Calculated properties

Task: estimate the r2SCAN + SOC result for electrons in AgGa5Te8 [C2] (remark: The undoped crystal's own electrons and holes change the coefficient by 10 μV/K or more up to 10¹⁹ per cm³ at 600 K and up to 10¹⁹ at 900 K, and the second set's often at heavier doping and lower temperature too. Those values hang on the gap, and on giving electrons and holes the same relaxation time. r2SCAN usually makes a gap too narrow. HSE06 gives these bands a gap of 0.56 eV).
Answer: peak relaxation-time-normalized power factor at 300 K 2.9 ×10¹⁰ W/(m K² s), peak relaxation-time-normalized power factor at 600 K 9.8 ×10¹⁰ W/(m K² s) and peak relaxation-time-normalized power factor at 900 K 18 ×10¹⁰ W/(m K² s)

Task: estimate the HSE06 + SOC result for electron carriers in C$_2$H$_{10}$Li$_2$N$_2$O$_8$S$_2$ [C2/c].
Answer: peak relaxation-time-normalized power factor at 300 K 5.2 ×10¹⁰ W/(m K² s), peak relaxation-time-normalized power factor at 600 K 13 ×10¹⁰ W/(m K² s) and peak relaxation-time-normalized power factor at 900 K 21 ×10¹⁰ W/(m K² s)

Task: estimate the HSE06 + SOC result for electron carriers in zinc rhodium selenide (ZnRh$_2$Se$_4$) [Fd$\bar{3}$m].
Answer: largest ratio of power factor to scattering time at 300 K with a thermopower of at least 100 μV/K in magnitude 13 ×10¹⁰ W/(m K² s)

Q: What does r2SCAN + SOC give for electron carriers in Ag$_3$SF [R3] (remark: The undoped crystal's own electrons and holes change the coefficient by 10 μV/K or more up to 10¹⁹ per cm³ at 900 K, and the second set's often at heavier doping and lower temperature too. Those values hang on the gap, and on giving electrons and holes the same relaxation time. r2SCAN usually makes a gap too narrow. HSE06 gives these bands a gap of 1.43 eV)?
A: The peak relaxation-time-normalized power factor at 300 K is 2.2 ×10¹⁰ W/(m K² s), the peak relaxation-time-normalized power factor at 600 K is 6.1 ×10¹⁰ W/(m K² s) and the peak relaxation-time-normalized power factor at 900 K is 11 ×10¹⁰ W/(m K² s).

Q: What does HSE06 + SOC give for positive charge carriers (holes) in calcium tantalum oxide (Ca$_3$Ta$_2$O$_8$) [C2/c]?
A: The peak relaxation-time-normalized power factor at 300 K is 14 ×10¹⁰ W/(m K² s), the peak relaxation-time-normalized power factor at 600 K is 16 ×10¹⁰ W/(m K² s) and the peak relaxation-time-normalized power factor at 900 K is 15 ×10¹⁰ W/(m K² s).

Q: What does r2SCAN + SOC give for positive charge carriers (holes) in fluoro-tremolite Mg$_5$Ca$_2$Si$_8$O$_{22}$F$_2$?
A: The peak relaxation-time-normalized power factor at 300 K is 7.1 ×10¹⁰ W/(m K² s), the peak relaxation-time-normalized power factor at 600 K is 8.8 ×10¹⁰ W/(m K² s) and the peak relaxation-time-normalized power factor at 900 K is 9.5 ×10¹⁰ W/(m K² s).

Q: What does r2SCAN + SOC give for electrons in the conduction band of AuTe2Cl [Cmcm, #63] (remark: The undoped crystal's own electrons and holes change the coefficient by 10 μV/K or more up to 10²⁰ per cm³ at 300 K, up to 10²¹ at 600 K and up to 10²¹ at 900 K, and the second set's often at heavier doping and lower temperature too. Those values hang on the overlap, and on giving electrons and holes the same relaxation time. r2SCAN can close a real gap. HSE06 gives these bands no gap)?
A: The peak relaxation-time-normalized power factor at 300 K is 18 ×10¹⁰ W/(m K² s), the peak relaxation-time-normalized power factor at 600 K is 44 ×10¹⁰ W/(m K² s) and the peak relaxation-time-normalized power factor at 900 K is 60 ×10¹⁰ W/(m K² s).

Task: estimate the HSE06 + SOC result for electrons in Cs(NH3)NH2 [Pnma].
Answer: peak relaxation-time-normalized power factor at 300 K 2.7 ×10¹⁰ W/(m K² s), peak relaxation-time-normalized power factor at 600 K 7.5 ×10¹⁰ W/(m K² s) and peak relaxation-time-normalized power factor at 900 K 14 ×10¹⁰ W/(m K² s)

Task: estimate the r2SCAN + SOC result for positive charge carriers (holes) in bismuth scandium selenide (BiScSe$_3$) [R3m] (remark: The undoped crystal's own electrons and holes change the coefficient by 10 μV/K or more up to 10¹⁸ per cm³ at 600 K and up to 10¹⁹ at 900 K, and the second set's often at heavier doping and lower temperature too. Those values hang on the gap, and on giving electrons and holes the same relaxation time. r2SCAN usually makes a gap too narrow. HSE06 gives these bands a gap of 0.65 eV).
Answer: peak relaxation-time-normalized power factor at 300 K 3.7 ×10¹⁰ W/(m K² s), peak relaxation-time-normalized power factor at 600 K 13 ×10¹⁰ W/(m K² s) and peak relaxation-time-normalized power factor at 900 K 22 ×10¹⁰ W/(m K² s)

Q: What does HSE06 + SOC give for electrons in Al4C2SeS [I-4]?
A: The peak relaxation-time-normalized power factor at 300 K is 3.0 ×10¹⁰ W/(m K² s), the peak relaxation-time-normalized power factor at 600 K is 11 ×10¹⁰ W/(m K² s) and the peak relaxation-time-normalized power factor at 900 K is 23 ×10¹⁰ W/(m K² s).

Q: What does r2SCAN + SOC give for electron carriers in RhY$_2$SbO$_7$ [Imma]?
A: The largest ratio of power factor to scattering time at 300 K with a thermopower of at least 100 μV/K in magnitude is 4.4 ×10¹⁰ W/(m K² s).

Q: What does r2SCAN + SOC give for valence-band holes in InPSe3S [P1, #1]?
A: The peak relaxation-time-normalized power factor at 300 K is 14 ×10¹⁰ W/(m K² s), the peak relaxation-time-normalized power factor at 600 K is 29 ×10¹⁰ W/(m K² s) and the peak relaxation-time-normalized power factor at 900 K is 37 ×10¹⁰ W/(m K² s).